First-principles data

ordered PdAl0.75In1.25 [P-43m]
functional: PET-OMAD-S (machine-learned potential)
average linear CTE at 300 K: 12.69 10⁻⁶/K
mode-averaged Grüneisen parameter at T = 300 K: 1.776
Cp at 300 K: 72.96 J/(mol K)
entropy S at T = 298.15 K: 112.32 J/(mol K)

InFe2Th2 [Cmmm]
functional: r²SCAN
ΔE_hull: 57 meV atom⁻¹
E_coh: 4.84 eV atom⁻¹
electronic density of states at the Fermi level N(EF): 0.83 per eV per atom
unrenormalised electronic heat capacity coefficient: 9.75 mJ/(mol K²)
mass density: 9.87 g cm⁻³
ΔEf with SOC: -0.136 eV atom⁻¹

GaNiS2 [R3m]
functional: r²SCAN
ΔE_hull: 96 meV atom⁻¹
E_coh: 3.92 eV atom⁻¹
electronic density of states at the Fermi level N(EF): 0.40 per eV per atom
unrenormalised electronic heat capacity coefficient: 3.80 mJ/(mol K²)
mass density: 4.54 g cm⁻³

amorphous Si0.66Ca0.21Y0.13O1.07N0.44
functional: r²SCAN+rVV10
remark: a learned potential made the glass
S_vib(300 K): 1.84 k_B per atom
ZPE: 92.9 meV atom⁻¹

Tm2O2(CN2) [P-3m1]
functional: r²SCAN
S_vib at 50 K: 9.8 J/(mol K)
S_vib at 100 K: 35.7 J/(mol K)
S_vib at 200 K: 90.3 J/(mol K)
S_vib at 298 K: 136.5 J/(mol K)
S_vib at 600 K: 234.5 J/(mol K)
S_vib at 1000 K: 315.7 J/(mol K)

Ta2VRu5 [Pbam]
functional: r²SCAN
ΔE_hull: 0.0 meV atom⁻¹
E_coh: 6.89 eV atom⁻¹
electronic density of states at the Fermi level N(EF): 0.35 per eV per atom
unrenormalised electronic heat capacity coefficient: 6.72 mJ/(mol K²)
mass density: 13.06 g cm⁻³
ΔEf with SOC: -0.388 eV atom⁻¹

Al3NiHf2 [R-3m]
functional: PBEsol+DMFT
Sommerfeld coefficient: 10.938 mJ/(mol K²)

Al9Ni3Dy [R32]
functional: r²SCAN
ΔE_hull: 0.0 meV atom⁻¹
electronic density of states at the Fermi level N(EF): 0.17 per eV per atom
unrenormalised electronic heat capacity coefficient: 5.3 mJ/(mol K²)
mass density: 4.68 g cm⁻³

GaRhGe2 [Cmcm]
functional: r²SCAN
ΔE_hull: 143 meV atom⁻¹
E_coh: 4.24 eV atom⁻¹
electronic density of states at the Fermi level N(EF): 0.20 per eV per atom
unrenormalised electronic heat capacity coefficient: 1.92 mJ/(mol K²)
mass density: 8.01 g cm⁻³

In2Sc2LaN5 [C2/m]
functional: PET-OMAD-S (machine-learned potential)
min. optical phonon freq. at Γ (imag. as negative): 55.99 cm-1
average linear CTE at 300 K: 20.72 10⁻⁶/K
mode-averaged Grüneisen parameter at T = 300 K: 3.409
Cp at 300 K: 221.1 J/(mol K)
entropy S at T = 298.15 K: 235.2 J/(mol K)

BiCO3 [R-3m]
functional: r²SCAN+rVV10
S_vib at 50 K: 16.0 J/(mol K)
S_vib at 100 K: 43.0 J/(mol K)
S_vib at 200 K: 85.5 J/(mol K)
S_vib at 298 K: 116.0 J/(mol K)
S_vib at 600 K: 181.5 J/(mol K)
S_vib at 1000 K: 238.0 J/(mol K)

PrOBr [P4/nmm]
functional: r²SCAN+rVV10
constant-volume heat capacity (Cv, 50 K): 21.9 J/(mol K)
constant-volume heat capacity (Cv, 100 K): 41.7 J/(mol K)
constant-volume heat capacity (Cv, 200 K): 59.1 J/(mol K)
constant-volume heat capacity (Cv, 298 K): 66.3 J/(mol K)
constant-volume heat capacity (Cv, 600 K): 72.3 J/(mol K)
constant-volume heat capacity (Cv, 1000 K): 73.8 J/(mol K)

MnGe2Te4 [R-3m]
functional: r²SCAN+rVV10
S_vib at 50 K: 50.4 J/(mol K)
S_vib at 100 K: 128.1 J/(mol K)
S_vib at 200 K: 233.1 J/(mol K)
S_vib at 298 K: 300.3 J/(mol K)
S_vib at 600 K: 420.0 J/(mol K)
S_vib at 1000 K: 508.9 J/(mol K)

MgLaSi [P4/nmm]
functional: r²SCAN
ΔE_hull: 26 meV atom⁻¹
E_coh: 4.01 eV atom⁻¹
electronic density of states at the Fermi level N(EF): 0.28 per eV per atom
unrenormalised electronic heat capacity coefficient: 1.98 mJ/(mol K²)
mass density: 4.34 g cm⁻³

Pd3TeS3Se2 [Cm]
functional: PBEsol+DMFT
Sommerfeld coefficient: 9.558 mJ/(mol K²)

Fe2Si [P-62m], at 1.5 GPa
functional: PBEsol+DMFT
Sommerfeld coefficient: 40.62 mJ/(mol K²)